DFT results

Q: What does DFT-LDA give for ScTlCs2Cl6 (P4/mmm, No. 123)?
A: The calculated band gap Eg is 0.00 eV.